First-principles data

When Nb2Pd3Se8 (Pbam, orthorhombic) is calculated with HSE06, the calculated min. direct gap is 1.14 eV, the mass per unit volume is 6.12 g/cm^3 and the formation energy with respect to competing phases is -40 meV/atom.

We ran r²SCAN on Zr6TcBi2 (P-62m, hexagonal) and found that its mass per unit volume is 8.65 g/cm^3, its formation energy with respect to competing phases is -2 meV/atom, its crystal binding energy relative to isolated atoms is 5.38 eV per atom and its DOS(EF) is 0.78 per eV per atom.

When CsCrCl4 (C2/c, monoclinic) is calculated with PBE, the volume per atom is 39.2 A^3/atom.

We ran MACE-MPA-0 (machine-learned potential) on AlHfCN (R3m, rhombohedral) and found that its c11 is 431.0 GPa, its c12 is 187.2 GPa, its c13 is 98.02 GPa, its c33 is 470.8 GPa and its c44 is 34.78 GPa.

We ran PBE+D3(BJ) on Ga4TeSe3 (P3m1, trigonal) (+1.5% uniaxial strain along [1-100]) and found that its ⟨ε⊥⟩ is -0.369 %.

We ran r²SCANh on rock-salt zinc oxide (Fm-3m, cubic) and found that its net magnetization is 0.00 μB/atom. In the lab, ZnO (P63mc) shows a saturation moment per atom of 0.0045 μB (298 K, defect-induced, 480 nm sputtered oxygen-tuned film; thicker films diamagnetic, SQUID magnetometry).

When Ti3CN (R3m, rhombohedral) is calculated with PBEsol, the density of states within about 0.2 eV of the Fermi energy is 0.706 states/eV per atom, the DOS spin polarization near EF is -0.30 %, the largest on-site spin moment is 0.057 Bohr magnetons, the direction-averaged Drude plasma frequency is 2.966 eV, the ħω_p,ab is 3.077 eV and the Drude plasma frequency for light polarized along c is 2.732 eV.

When Na4TeO5 (C2/c, monoclinic) is calculated with PBE, the formation energy per atom is -1.48 eV per atom.

When RhO2 (P42/mnm) is calculated with PBEsol, the density of states within about 0.2 eV of the Fermi energy is 0.601 states/eV per atom, the shear modulus (VRH average) is 100.5 GPa, the Young's modulus (Voigt–Reuss–Hill average) is 268.1 GPa, the c11 is 307.6 GPa, the c12 is 252.7 GPa and the c13 is 193.3 GPa.

When Mg3CuAl3Si2 (P-62m, hexagonal) is calculated with phonons alone in r²SCAN, at 300 K, the electronic mean free path ℓ at T = 300 K calculated with r²SCAN is 10.0 nm.

We ran PBE on NaSCN (Pnma) and found that its mass per unit volume is 1.68 g/cm^3, its formation energy with respect to competing phases is 67 meV/atom and its crystal binding energy relative to isolated atoms is 4.68 eV per atom. In experiments on it, the density is 1.73 g/cm³.

When Al2GaN3 (P-3m1) is calculated with PBEsol, the incompressibility is 253 GPa.

We ran r²SCAN+rVV10 on LiBiO2 (P21/m) and found that its formation energy per atom is -1.60 eV per atom.

We ran PBE on MgCdSe2 (R-3m) (remark: doubtful) and found that its hole effective mass (harmonic mean over directions) is 0.914 m₀.

When CaGa2P2 (P6_3/mmc, hexagonal) is calculated with r²SCAN, the formation energy per atom is -0.81 eV per atom.

We ran r²SCAN+D4 on W2Se3S (P-6m2, hexagonal) and found that its conduction-band effective mass is 0.79 m₀.

We ran r²SCAN, of the electrons alone, at long wavelengths on KGaSe2 (I4/mcm, tetragonal) and found that its birefringence magnitude is 0.332 and its refractive index (RI) is 2.278.

We ran PBEsol on cesium hexafluoroantimonate (CsSbF6) (R-3, rhombohedral) (remark: without LO-TO splitting) and found that its highest optical phonon frequency at Γ is 631 cm-1.

When the neutral V_N defect (site 2 of 3) in Y2Sc3N5 (R-3m, rhombohedral) (30-atom cell) is calculated with PBEsol, the calculated width of the largest electronic gap close to EF is 0.419 eV and the calculated occupied-unoccupied gap is 0.000 eV.

We ran PBE0@PBE on GaAlN2 (R3m, rhombohedral) and found that its calculated Eg is 4.65 eV.

We ran PBEsol on GaBP2 (P3m1, trigonal) and found that its c33 is 310.4 GPa, its c44 is 66.23 GPa, its νH is 0.206, its HV (empirical estimate) is 12.32 GPa, its longitudinal sound velocity vl (polycrystalline) is 7.617 km s⁻¹ and its transverse sound velocity vt of the polycrystalline aggregate is 4.634 km s⁻¹.

When AgHF2 (R-3m) is calculated with PET-OMAD-S (machine-learned potential), the c44 is 4.14 GPa, the νH is 0.462, the longitudinal sound velocity vl (polycrystalline) is 3.499 km s⁻¹, the transverse sound velocity vt of the polycrystalline aggregate is 0.930 km s⁻¹ and the Debye temperature ΘD from the average sound velocity is 131.7 K.

When Mn2NH (P-3m1, trigonal) is calculated with r²SCAN, the formation energy per atom is -0.30 eV per atom.

When CsCl-type MgAg (at 15 GPa) is calculated with PBE+D4, the density of states within about 0.2 eV of the Fermi energy is 0.260 states/eV per atom, the ⟨vF⟩ is 13.18 10⁵ m/s, the direction-averaged Drude plasma frequency is 8.930 eV and the direction-averaged ρλ is 8.511 10⁻¹⁶ Ω m².